Simulation summary

monoclinic Ga2TeS2 (Cc), Mg-for-Ga substitution (Mg(Ga)), 4a site at (0.15, 0.41, 0.48)
functional: r2SCAN+rVV10 with HSE06 band edges
remark: further charges may be stable
zero phonon line (electron capture at charge 0): 2.01 eV
relaxation energy (electron capture at charge 0): 0.35 eV
mean phonon energy (electron capture at charge 0): 30 meV
lower bound on the Huang Rhys factor (electron capture at charge 0): 11.7
classical barrier to nonradiative capture (electron capture at charge 0): 1.97 eV
emission peak if radiative (electron capture at charge 0): 1.66 eV

monoclinic lanthanum monosilicate (C2/c), Al-for-Si substitution (Al(Si))
functional: r2SCAN with HSE06 band edges
zero phonon line (electron capture at charge 0): 4.99 eV
relaxation energy (electron capture at charge 0): 1.27 eV
mean phonon energy (electron capture at charge 0): 53 meV
lower bound on the Huang Rhys factor (electron capture at charge 0): 23.9
classical barrier to nonradiative capture (electron capture at charge 0): 2.72 eV
emission peak if radiative (electron capture at charge 0): 3.72 eV

hexagonal sodium hydrogen phosphoramidate (P6_3), N on the O site (N(O))
functional: r2SCAN with HSE06 band edges
zero phonon line (electron capture at charge 0): 4.77 eV
relaxation energy (electron capture at charge 0): 1.35 eV
mean phonon energy (electron capture at charge 0): 128 meV
lower bound on the Huang Rhys factor (electron capture at charge 0): 10.5
classical barrier to nonradiative capture (electron capture at charge 0): 2.17 eV
emission peak if radiative (electron capture at charge 0): 3.42 eV

orthorhombic magnesium selenate (Cmcm), Li-for-Mg substitution (Li(Mg))
functional: r2SCAN with HSE06 band edges
remark: further charges may be stable
zero phonon line (electron capture at charge 0): 3.69 eV
relaxation energy (electron capture at charge 0): 1.27 eV
mean phonon energy (electron capture at charge 0): 78 meV
lower bound on the Huang Rhys factor (electron capture at charge 0): 16.3
classical barrier to nonradiative capture (electron capture at charge 0): 1.15 eV
emission peak if radiative (electron capture at charge 0): 2.42 eV

monoclinic SrTiSiO5 (C2/c), Al-for-Si substitution (Al(Si))
functional: r2SCAN with HSE06 band edges
zero phonon line (electron capture at charge 0): 3.45 eV
relaxation energy (electron capture at charge 0): 1.47 eV
mean phonon energy (electron capture at charge 0): 64 meV
lower bound on the Huang Rhys factor (electron capture at charge 0): 23.2
classical barrier to nonradiative capture (electron capture at charge 0): 0.66 eV
emission peak if radiative (electron capture at charge 0): 1.97 eV

4H-carborundum (P6_3mc), Nb-for-C substitution (Nb(C)), 2a site at (0, 0, 0.19)
functional: r2SCAN with HSE06 band edges
zero phonon line (electron capture at charge +2): 1.61 eV
emission peak if radiative (electron capture at charge +2): 1.50 eV

Mg3HgSe4 (P-43m), interstitial Se
functional: r2SCAN+rVV10 with HSE06 band edges
zero phonon line (electron capture at charge +1): 1.80 eV
relaxation energy (electron capture at charge +1): 0.31 eV
mean phonon energy (electron capture at charge +1): 27 meV
lower bound on the Huang Rhys factor (electron capture at charge +1): 11.5
classical barrier to nonradiative capture (electron capture at charge +1): 1.76 eV
emission peak if radiative (electron capture at charge +1): 1.49 eV

orthorhombic tritantalum pentanitride (Cmcm), Ni-for-Ta substitution (Ni(Ta)), 8f site at (0, 0.13, 0.56)
functional: DD-RSH-CAM
zero phonon line (electron capture at charge -2): 1.45 eV
relaxation energy (electron capture at charge -2): 0.72 eV
mean phonon energy (electron capture at charge -2): 59 meV
lower bound on the Huang Rhys factor (electron capture at charge -2): 12.3
classical barrier to nonradiative capture (electron capture at charge -2): 0.18 eV
emission peak if radiative (electron capture at charge -2): 0.73 eV

monoclinic Sr2Bi2O5 (P2_1/m), F-for-O substitution (F(O)), Wyck. 4f, x/a = 0.19, y/b = 0.51, z/c = 0.93
functional: r2SCAN with HSE06 band edges
zero phonon line (hole capture at charge 0): 2.66 eV
relaxation energy (hole capture at charge 0): 1.18 eV
mean phonon energy (hole capture at charge 0): 33 meV
classical barrier to nonradiative capture (hole capture at charge 0): 0.46 eV
emission peak if radiative (hole capture at charge 0): 1.47 eV
emission width at 300 K (hole capture at charge 0): 0.62 eV

calcio-olivine (calcium orthosilicate), Li-for-Ca substitution (Li(Ca)), 4a site at (0, 0, 0)
functional: hybrid DFT (HSE06)
remark: further charges may be stable
zero phonon line (electron capture at charge 0): 5.02 eV
relaxation energy (electron capture at charge 0): 1.40 eV
mean phonon energy (electron capture at charge 0): 70 meV
lower bound on the Huang Rhys factor (electron capture at charge 0): 19.9
classical barrier to nonradiative capture (electron capture at charge 0): 2.35 eV
emission peak if radiative (electron capture at charge 0): 3.62 eV

orthorhombic Ba2Ge2Te5 (Pna2_1), Ge-site vacancy (V(Ge)), 4a site at (0.06, 0.52, 0.36)
functional: r2SCAN+rVV10 with HSE06 band edges
remark: further charges may be stable
zero phonon line (electron capture at charge +2): 0.84 eV
relaxation energy (electron capture at charge +2): 0.53 eV
mean phonon energy (electron capture at charge +2): 5 meV
lower bound on the Huang Rhys factor (electron capture at charge +2): 97.1
classical barrier to nonradiative capture (electron capture at charge +2): 0.05 eV

monoclinic PdGeO4 (C2/m), As-for-Ge substitution (As(Ge))
functional: r2SCAN+rVV10 with HSE06 band edges
remark: further charges may be stable
zero phonon line (hole capture at charge 0): 2.08 eV
relaxation energy (hole capture at charge 0): 0.69 eV
mean phonon energy (hole capture at charge 0): 58 meV
lower bound on the Huang Rhys factor (hole capture at charge 0): 12.0
classical barrier to nonradiative capture (hole capture at charge 0): 0.69 eV
emission peak if radiative (hole capture at charge 0): 1.38 eV

orthorhombic calcium pyroselenite (Pbca), C-for-O substitution (C(O)), Wyck. 8c, x/a = 0.21, y/b = 0.21, z/c = 0.01
functional: r2SCAN with HSE06 band edges
remark: further charges may be stable
zero phonon line (electron capture at charge +1): 3.02 eV
relaxation energy (electron capture at charge +1): 0.80 eV
mean phonon energy (electron capture at charge +1): 94 meV
emission peak if radiative (electron capture at charge +1): 2.23 eV
emission width at 300 K (electron capture at charge +1): 0.66 eV

GeSeS (P21/c), Se on S's site
functional: r2SCAN+rVV10 with HSE06 band edges
zero phonon line (electron capture at charge +1): 2.45 eV
relaxation energy (electron capture at charge +1): 0.48 eV
mean phonon energy (electron capture at charge +1): 24 meV
lower bound on the Huang Rhys factor (electron capture at charge +1): 20.4
classical barrier to nonradiative capture (electron capture at charge +1): 2.00 eV
emission peak if radiative (electron capture at charge +1): 1.97 eV

monoclinic Cs3Al2Sb3 (P2_1/m), Gd-for-Cs substitution (Gd(Cs)), crystallographic site 2e, x/a = 0.96, y/b = 0.25, z/c = 0.6
functional: r2SCAN+rVV10 with HSE06 band edges
zero phonon line (electron capture at charge +2): 0.75 eV
relaxation energy (electron capture at charge +2): 0.21 eV
mean phonon energy (electron capture at charge +2): 16 meV
emission peak if radiative (electron capture at charge +2): 0.55 eV

trigonal zinc monosulfide (P3m1), S on the Zn site (S(Zn)), Wyckoff position 1b at (1/3, 2/3, 0.13)
functional: r2SCAN with HSE06 band edges
zero phonon line (hole capture at charge -1): 1.97 eV
relaxation energy (hole capture at charge -1): 0.87 eV
mean phonon energy (hole capture at charge -1): 23 meV
lower bound on the Huang Rhys factor (hole capture at charge -1): 37.9
classical barrier to nonradiative capture (hole capture at charge -1): 0.34 eV
emission peak if radiative (hole capture at charge -1): 1.09 eV

tetragonal barium ditelluride (I4/mcm), Br-for-Te substitution (Br(Te))
functional: r2SCAN+rVV10 with HSE06 band edges
zero phonon line (electron capture at charge 0): 0.85 eV
relaxation energy (electron capture at charge 0): 0.37 eV
mean phonon energy (electron capture at charge 0): 12 meV
lower bound on the Huang Rhys factor (electron capture at charge 0): 29.8
classical barrier to nonradiative capture (electron capture at charge 0): 0.16 eV
emission peak if radiative (electron capture at charge 0): 0.48 eV

trigonal Ba2(BO3)Br (P-3m1), N-for-O substitution (N(O))
functional: r2SCAN with HSE06 band edges
zero phonon line (hole capture at charge -1): 2.71 eV
relaxation energy (hole capture at charge -1): 1.06 eV
mean phonon energy (hole capture at charge -1): 70 meV
lower bound on the Huang Rhys factor (hole capture at charge -1): 15.1
classical barrier to nonradiative capture (hole capture at charge -1): 0.65 eV
emission peak if radiative (hole capture at charge -1): 1.66 eV

trigonal BaGeTeO6 (P312), Cr-for-Te substitution (Cr(Te))
functional: r2SCAN with HSE06 band edges
zero phonon line (electron capture at charge 0): 2.57 eV
relaxation energy (electron capture at charge 0): 0.87 eV
mean phonon energy (electron capture at charge 0): 71 meV
lower bound on the Huang Rhys factor (electron capture at charge 0): 12.2
classical barrier to nonradiative capture (electron capture at charge 0): 0.84 eV
emission peak if radiative (electron capture at charge 0): 1.70 eV

orthorhombic barium disilicate (Pnma), Fe-for-Si substitution (Fe(Si))
functional: r2SCAN with HSE06 band edges
remark: further charges may be stable
zero phonon line (electron capture at charge 0): 4.25 eV
relaxation energy (electron capture at charge 0): 1.58 eV
mean phonon energy (electron capture at charge 0): 79 meV
emission peak if radiative (electron capture at charge 0): 2.67 eV
emission width at 300 K (electron capture at charge 0): 0.87 eV

Cd3ZnSe4 (P-43m), Se on Cd's site
functional: r2SCAN+rVV10 with HSE06 band edges
remark: further charges may be stable
zero phonon line (electron capture at charge +1): 1.19 eV
relaxation energy (electron capture at charge +1): 0.54 eV
mean phonon energy (electron capture at charge +1): 18 meV
classical barrier to nonradiative capture (electron capture at charge +1): 0.19 eV
emission peak if radiative (electron capture at charge +1): 0.65 eV
emission width at 300 K (electron capture at charge +1): 0.40 eV

K2TiO3 (Cmcm), Cr on Ti's site
functional: r2SCAN with HSE06 band edges
zero phonon line (electron capture at charge +1): 2.63 eV
relaxation energy (electron capture at charge +1): 1.18 eV
mean phonon energy (electron capture at charge +1): 78 meV
lower bound on the Huang Rhys factor (electron capture at charge +1): 15.1
classical barrier to nonradiative capture (electron capture at charge +1): 0.44 eV
emission peak if radiative (electron capture at charge +1): 1.45 eV

cubic Zn4P6N12S (I-43m), N-site vacancy (V(N))
functional: r2SCAN with HSE06 band edges
remark: further charges may be stable
zero phonon line (hole capture at charge -1): 3.05 eV
relaxation energy (hole capture at charge -1): 0.81 eV
mean phonon energy (hole capture at charge -1): 76 meV
classical barrier to nonradiative capture (hole capture at charge -1): 1.54 eV
emission peak if radiative (hole capture at charge -1): 2.23 eV
emission width at 300 K (hole capture at charge -1): 0.62 eV

rhombohedral ordered ZnSe0.75S0.25 (R3m), Ni-for-Zn substitution (Ni(Zn)), 3a site at (0, 0, 0.25)
functional: r2SCAN with HSE06 band edges
zero phonon line (hole capture at charge -1): 1.85 eV
relaxation energy (hole capture at charge -1): 0.21 eV
mean phonon energy (hole capture at charge -1): 22 meV
lower bound on the Huang Rhys factor (hole capture at charge -1): 9.5
classical barrier to nonradiative capture (hole capture at charge -1): 3.17 eV
emission peak if radiative (hole capture at charge -1): 1.64 eV

tetragonal BaHfN2 (P4/nmm), Hf on the Ba site (Hf(Ba))
functional: r2SCAN with HSE06 band edges
remark: further charges may be stable
zero phonon line (hole capture at charge +1): 2.00 eV
relaxation energy (hole capture at charge +1): 0.81 eV
mean phonon energy (hole capture at charge +1): 43 meV
emission peak if radiative (hole capture at charge +1): 1.18 eV
emission width at 300 K (hole capture at charge +1): 0.53 eV

monoclinic Cu2CdGeTeS3 (Cm), Sb-for-Ge substitution (Sb(Ge))
functional: r2SCAN with HSE06 band edges
zero phonon line (hole capture at charge 0): 0.69 eV
relaxation energy (hole capture at charge 0): 0.19 eV
mean phonon energy (hole capture at charge 0): 20 meV
lower bound on the Huang Rhys factor (hole capture at charge 0): 9.3
classical barrier to nonradiative capture (hole capture at charge 0): 0.33 eV
emission peak if radiative (hole capture at charge 0): 0.50 eV

orthorhombic magnesium germanium nitride (Pna2_1), interstitial Ge (Ge(i))
functional: r2SCAN with HSE06 band edges
zero phonon line (hole capture at charge 0): 2.75 eV
relaxation energy (hole capture at charge 0): 1.83 eV
emission peak if radiative (hole capture at charge 0): 0.92 eV
emission width at 300 K (hole capture at charge 0): 0.76 eV

rhombohedral CdGa4P4S (R3m), Cd-site vacancy (V(Cd))
functional: r2SCAN with HSE06 band edges
remark: further charges may be stable
zero phonon line (electron capture at charge -1): 1.56 eV
relaxation energy (electron capture at charge -1): 0.41 eV
mean phonon energy (electron capture at charge -1): 21 meV
lower bound on the Huang Rhys factor (electron capture at charge -1): 19.0
classical barrier to nonradiative capture (electron capture at charge -1): 0.82 eV
emission peak if radiative (electron capture at charge -1): 1.16 eV

tetragonal AgZnVO4 (I-4), Zn on the vanadium site (Zn(V))
functional: r2SCAN with HSE06 band edges
remark: further charges may be stable
zero phonon line (electron capture at charge 0): 2.10 eV
relaxation energy (electron capture at charge 0): 0.44 eV
mean phonon energy (electron capture at charge 0): 54 meV
lower bound on the Huang Rhys factor (electron capture at charge 0): 8.2
classical barrier to nonradiative capture (electron capture at charge 0): 1.55 eV
emission peak if radiative (electron capture at charge 0): 1.66 eV

B-Ta2O5 (C2/c), Mo on Ta's site
functional: r2SCAN with HSE06 band edges
zero phonon line (hole capture at charge 0): 3.04 eV
relaxation energy (hole capture at charge 0): 0.92 eV
mean phonon energy (hole capture at charge 0): 83 meV
lower bound on the Huang Rhys factor (hole capture at charge 0): 11.0
classical barrier to nonradiative capture (hole capture at charge 0): 1.23 eV
emission peak if radiative (hole capture at charge 0): 2.12 eV

tetragonal Cu2InAlSe4 (I-42m), Co-for-Cu substitution (Co(Cu))
functional: r2SCAN with HSE06 band edges
remark: further charges may be stable
zero phonon line (hole capture at charge 0): 0.95 eV
relaxation energy (hole capture at charge 0): 0.17 eV
mean phonon energy (hole capture at charge 0): 22 meV
lower bound on the Huang Rhys factor (hole capture at charge 0): 7.4
classical barrier to nonradiative capture (hole capture at charge 0): 0.93 eV
emission peak if radiative (hole capture at charge 0): 0.79 eV

tetragonal Ba2TiSi2O8 (P4bm), O-site vacancy (V(O)), 2a site at (0, 0, 0.78)
functional: r2SCAN with HSE06 band edges
remark: further charges may be stable
zero phonon line (hole capture at charge +1): 3.96 eV
relaxation energy (hole capture at charge +1): 0.82 eV
mean phonon energy (hole capture at charge +1): 91 meV
lower bound on the Huang Rhys factor (hole capture at charge +1): 9.1
classical barrier to nonradiative capture (hole capture at charge +1): 3.00 eV
emission peak if radiative (hole capture at charge +1): 3.14 eV